Simulation summary

BeCd3Te4 (space group P-43m)
functional: GGA-PBEsol
computed E_gap: 1.2 eV

HfInLiPt (space group F-43m)
functional: evGW@r²SCAN
computed E_gap: 1.6 eV

MgRb2S8Sn2Zn2 (space group C2)
functional: HSE06
computed E_gap: 2.6 eV

AgBrHI (space group R3m)
functional: HSE06
computed E_gap: 3.0 eV

AlNaP3Sr2 (space group C2/m)
functional: r²SCAN
computed E_gap: 0.6 eV

AmIF (space group P4/nmm)
functional: HSE06
computed E_gap: 2.7 eV

NiO6WZn2 (space group P2_1/c)
functional: HSE06
computed E_gap: 3.6 eV

Co3GaGe2 (space group P6/mmm)
functional: r²SCAN
computed E_gap: 0.0 eV

TaTiW (space group P3m1)
functional: GGA-PBEsol
computed E_gap: 0.0 eV

InLiO4Sn (space group Imma)
functional: HSE06
computed E_gap: 3.9 eV

SrHgCl4 (space group I41/a)
functional: HSE06
computed E_gap: 4.1 eV

Ce2CoS5Ti (space group Cmc2_1)
functional: HSE06
computed E_gap: 0.7 eV

CdI6Tl4 (space group P4/mnc)
functional: SCAN
computed E_gap: 2.4 eV
measured: band gap 2.8 eV

Pt4Si4Zr3 (space group Immm)
functional: HISS
computed E_gap: 0.0 eV

BS2Zr3 (space group C2/m)
functional: HSE06
computed E_gap: 0.0 eV

Ag2MgS6Se2Sn3 (space group R-3m)
functional: G0W0 with spin-orbit coupling
computed E_gap: 1.3 eV